| Formula | Space group | Theory | Result |
|---|---|---|---|
| SbTeSe₄ | P2/m | r2SCAN+rVV10 | ΔE_hull 39 meV atom⁻¹; cohesive energy 2.77 eV atom⁻¹; electronic DOS g(EF) 0.38 per eV per atom; bare Sommerfeld coefficient 5.40 mJ/(mol K²); calculated density 5.79 g/cm3; formation energy per atom including spin-orbit coupling -0.079 eV atom⁻¹ |
| Zr₂V₃Ni intermetallic | R3̄m | r²SCAN | ΔE_hull 35 meV atom⁻¹; cohesive energy 5.13 eV atom⁻¹; electronic DOS g(EF) 0.98 per eV per atom; bare Sommerfeld coefficient 13.86 mJ/(mol K²); calculated density 6.85 g/cm3 |
| Sr₂Pd intermetallic | Fm3̄m | PBEsol | lowest optical phonon frequency at Γ (imaginary shown as negative) 100.8 cm^-1; Cp at room temperature 75.27 J/(mol K); absolute entropy at 298.15 K 144.00 J/(mol K) |
| CaCuGa₂ intermetallic | R3̄m | r²SCAN | ΔE_hull 62 meV atom⁻¹; cohesive energy 3.30 eV atom⁻¹; electronic DOS g(EF) 0.36 per eV per atom; bare Sommerfeld coefficient 3.40 mJ/(mol K²); calculated density 5.06 g/cm3 |